Calculated properties

We ran PBEsol+DMFT at 600 K on sodium palladium oxide (NaPd3O4) [Pm-3n, No. 223] and found that its magnetic-ion contribution to the states at the poorer edge of the DMFT gap (0 if there is no gap or a wide band sets it) is 0.0 % and its electronic heat capacity coefficient by DMFT is 6.40 mJ/(mol K²).
We ran r²SCAN+U, harmonic, at constant volume on n = 3 Ruddlesden-Popper Ca4Mn3O10 and found that its vibrational heat capacity Cv at 298 K from r2SCAN+U harmonic phonons is 326 J/(mol K).
When CaLaNi2Sb2 [P63/mmc] is calculated with PBEsol+DMFT at 600 K with a fixed double counting, the magnetic-ion contribution to the states at the poorer edge of the DMFT gap (0 if there is no gap or a wide band sets it) is 0.0 % and the electronic heat capacity coefficient by DMFT is 8.4 mJ/(mol K²).
We ran PBEsol on wurtzite AlN [P6_3mc, No. 186] and found that its average linear thermal expansion coefficient at 300 K is 2.940 ppm/°C, its Grüneisen parameter at 300 K is 0.735, its isobaric heat capacity Cp at T = 300 K is 30.62 J/(mol K) and its entropy at 298.15 K is 20.86 J/(mol K). In experiments on AlN (P63mc), the linear thermal expansion coefficient is 4.8 10⁻⁶/K (hexagonal, 293 to 773 K), the heat capacity is 29.2 J/(mol K) and the standard entropy is 20.2 J/(mol K) (single crystal, 298 K).
We ran PBEsol, harmonic on ScNbOs2 intermetallic [Fm-3m, No. 225] and found that its ratio of upper to lower edge frequency of the lowest phonon band gap (PBEsol, 1 if no gap) is 1.22, its E_ZPE from PBEsol phonons is 35.5 meV per atom and its phonon entropy at 298 K calculated with the PBEsol functional is 119.2 J/(mol K).
When lithium aluminum sulfide (LiAlS2) [Pna2_1, No. 33] is calculated with r²SCAN, harmonic, at constant volume, the harmonic heat capacity at 298 K by r2SCAN is 83.2 J/(mol K).
We ran PET-MAD corrected by r²SCAN, by thermodynamic integration on barium strontium hafnium oxide (BaSrHf2O6) [Pmma, No. 51] and found that its temperature of fusion (T_fus) is 2584 K, its enthalpy of fusion from a DFT-corrected potential is 330 kJ/mol and its relative volume change upon melting from a DFT-corrected interatomic potential is 27.3 %.
We ran PBEsol on tetragonal PdO (under an applied pressure of 10 GPa) and found that its lowest zone-center optical phonon frequency (negative if imaginary) is 161.8 cm^-1, its Grüneisen parameter at 300 K is 0.920, its isobaric heat capacity Cp at T = 300 K is 37.18 J/(mol K) and its entropy at 298.15 K is 38.62 J/(mol K). Measurements on PdO (P42/mmc) at ambient pressure find a heat capacity of 31.4 J/(mol K) (298 K) and a standard entropy of 39.3 J/(mol K) (298 K).
We ran PBEsol on mercury zinc telluride (HgZnTe2) [R3m, No. 160] and found that its lowest zone-center optical phonon frequency (negative if imaginary) is 27.52 cm^-1, its average linear thermal expansion coefficient at 300 K is 7.558 ppm/°C, its Grüneisen parameter at 300 K is 0.790, its isobaric heat capacity Cp at T = 300 K is 97.76 J/(mol K) and its entropy at 298.15 K is 187.96 J/(mol K).
When cesium rubidium sodium oxide (CsRbNa2O4) [P-3m1, No. 164] (temperature: 300) is calculated with PET-OMat, anharmonic (SCPH), at 300 K (on a structure that the potential relaxed and DFT didn't), the V(300 K) from SCPH with an ML potential is 18.92 Å3/atom and the SCPH vibrational entropy S_vib at 300 K (MLIP) is 261.6 J/(mol K).
When 3R-CuAlO2 is calculated with PBEsol, the average linear thermal expansion coefficient at 300 K is 6.367 ppm/°C, the Grüneisen parameter at 300 K is 1.119, the isobaric heat capacity Cp at T = 300 K is 71.40 J/(mol K) and the entropy at 298.15 K is 65.60 J/(mol K). Measurements on CuAlO2 (R-3m) find a linear thermal expansion coefficient of 4.1 10⁻⁶/K (delafossite, along c) and a standard entropy of 67 J/(mol K) (298 K).
We ran r²SCAN+rVV10, harmonic on barium osmium antimonide (BaOs2Sb2) [I4/mmm, No. 139] (element: Sb) and found that its first phonon band gap edge ratio from r2SCAN (upper/lower, 1 when there is no gap) is 1.25, its ZPVE (r²SCAN) is 24.3 meV per atom, its vib. entropy (298 K, r2SCAN) is 205.0 J/(mol K), its Sb phonon band center from r2SCAN is 165 cm^-1, its r²SCAN average force constant of antimony is 225 N/m and its RMS displacement of Sb along one axis at 0 K (r2SCAN) is 0.0349 Å.
When NiAs-type VP [P63/mmc] is calculated with PET-OMAD-S (machine-learned potential), the entropy at 298.15 K is 38.34 J/(mol K).
We ran PBEsol, quasi-harmonic to first order, at constant pressure, with the electrons' part, if any on Sc7P3 [P63mc] and found that its Cp at 300 K (PBEsol) is 240 J/(mol K).
We ran PBEsol, harmonic, at constant volume on LaIrGe3 [I4mm] (element: La) and found that its constant-volume heat capacity at 298 K (PBEsol, harmonic approximation) is 118.5 J/(mol K).
We ran a learned potential, harmonic, on a structure that the potential relaxed and DFT didn't on CaB2O4 [C2/c] and found that its upper-to-lower edge frequency ratio of the lowest phonon band gap (machine-learning potential, 1 if no gap) is 1.11, its vibrational zero-point energy calculated with a machine learning force field is 111.4 meV per atom and its vibrational entropy at 298 K from a machine-learning potential is 102.2 J/(mol K). In experiments on CaB2O4 (orthorhombic), the standard entropy is 105 J/(mol K) (298 K).
When bismuth aluminum chromium oxide (Bi2Al2Cr2O9) [Pbam, No. 55] is calculated with a learned potential, harmonic, on a structure that the potential relaxed and DFT didn't, the upper-to-lower edge frequency ratio of the lowest phonon band gap (machine-learning potential, 1 if no gap) is 1.08, the vibrational zero-point energy calculated with a machine learning force field is 75.2 meV per atom and the vibrational entropy at 298 K from a machine-learning potential is 266 J/(mol K).
We ran PBEsol on scandium gallium nitride (ScGaN2) [P3m1, No. 156] and found that its lowest zone-center optical phonon frequency (negative if imaginary) is 144.7 cm^-1, its average linear thermal expansion coefficient at 300 K is 3.565 ppm/°C, its Grüneisen parameter at 300 K is 0.696, its isobaric heat capacity Cp at T = 300 K is 73.96 J/(mol K) and its entropy at 298.15 K is 70.36 J/(mol K).
When barium boride (BaB6) [Pm-3m, No. 221] is calculated with PET-OMAD-S (machine-learned potential), the lowest zone-center optical phonon frequency (negative if imaginary) is 242.9 cm^-1, the average linear thermal expansion coefficient at 300 K is 1.801 ppm/°C, the Grüneisen parameter at 300 K is 0.377, the isobaric heat capacity Cp at T = 300 K is 97.72 J/(mol K) and the entropy at 298.15 K is 76.02 J/(mol K). Experimentally, it has a linear thermal expansion coefficient of 6.8 10⁻⁶/K (293 to 1073 K) and a standard entropy of 24.52 cal/(mol K) (298 K).
When LaHg2 [P6/mmm] is calculated with PBEsol, the entropy at 298.15 K is 159.09 J/(mol K).
When palladium silver hydride (Pd2AgH2) [I4/mmm, No. 139] (element: H) is calculated with PET-OMAD, harmonic (on a structure that the potential relaxed and DFT didn't), the upper-to-lower edge frequency ratio of the lowest phonon band gap (machine-learning potential, 1 if no gap) is 1.77, the vibrational zero-point energy calculated with a machine learning force field is 51.9 meV per atom, the vibrational entropy at 298 K from a machine-learning potential is 134.5 J/(mol K), the harmonic phonon heat capacity at 298 K calculated with a machine-learned potential is 103.5 J/(mol K), the average vibrational frequency of H from a machine-learning potential is 503 cm^-1 and the rms displacement of H along one axis at 298 K from a machine-learned potential is 0.213 Å.
We ran PBEsol on wurtzite BP [P63mc] (at 16 GPa) and found that its entropy at 298.15 K is 18.698 J/(mol K). As measured, BP (cubic, F-43m) at ambient pressure has a standard entropy of 6.4 cal/(mol K) (298 K).
When lanthanum actinium aluminum oxide (LaAcAl2O6) [Fm-3m, No. 225] is calculated with r²SCAN, harmonic, the first phonon band gap edge ratio from r2SCAN (upper/lower, 1 when there is no gap) is 1.02, the ZPVE (r²SCAN) is 67.8 meV per atom and the vib. entropy (298 K, r2SCAN) is 188 J/(mol K).
We ran a learned potential, harmonic, on a structure that the potential relaxed and DFT didn't on lanthanum ruthenium germanide (LaRu4Ge4) [P4/mmm, No. 123] (element: Ge) and found that its upper-to-lower edge frequency ratio of the lowest phonon band gap (machine-learning potential, 1 if no gap) is 1, its vibrational zero-point energy calculated with a machine learning force field is 31.7 meV per atom, its vibrational entropy at 298 K from a machine-learning potential is 290.7 J/(mol K), its average vibrational frequency of Ge from a machine-learning potential is 193 cm^-1 and its rms displacement of Ge along one axis at 298 K from a machine-learned potential is 0.065 Å.